## Li3SbO3 (I-43m)
DFT (r2SCAN) results
calculated smallest valence-to-conduction band separation at the same k-point: 3.45 eV
calculated band-gap energy (incl. SOC): 3.19 eV

## Zr5Si2Bi (#140)
DFT (r2SCAN) results
zz component of the Si electric-field-gradient tensor in its principal axis system: 2.77 ×10²¹ V/m²
electric field gradient asymmetry η at the silicon nucleus: 0.26
zz component of the Bi electric-field-gradient tensor in its principal axis system: 16.4 ×10²¹ V/m²
electric field gradient asymmetry η at the bismuth nucleus: 0.00
absolute value of eQV_zz/h at the bismuth nucleus: 167 MHz
highest Bi NQR frequency: 27.8 MHz

## ordered Zn2Se0.5S0.5Po (#82), +3% [110] uniaxial strain, lateral dimensions fixed
DFT (PBEsol) results
lowest ω_opt(Γ) (< 0 if imaginary): 50.20 cm^-1

## AlCo2Fe2 (#166)
DFT (r2SCAN) results
zz component of the Al electric-field-gradient tensor in its principal axis system: 0.50 ×10²¹ V/m²
electric field gradient asymmetry η at the aluminum nucleus: 0.00
absolute value of eQV_zz/h at the aluminum nucleus: 1.76 MHz
highest Al NQR frequency: 0.529 MHz

## ordered Hf0.125Zr0.125Ti0.75N (#69)
PET-OMat-S (machine-learned potential) results
bulk modulus B: 254 GPa

## Ti5Li3Na5O14 (#1)
DFT (r2SCAN) results
E_above_hull: 17 meV atom⁻¹
E_coh: 5.52 eV/atom
density: 3.48 g/cc

## In3Al2B3P8 (P222), +2% biaxial strain in the (010) plane
M08-HX results
calculated lowest direct bandgap: 3.359 eV

## ordered ScHf0.5Ti0.5RuCo (#99), 1/1 SL
AM05 results
electronic density of states near the Fermi level (within about 0.4 eV): 0.514 states/eV per atom
near-EF spin polarization: 2.62 %
maximum local spin moment: 0.378 Bohr magnetons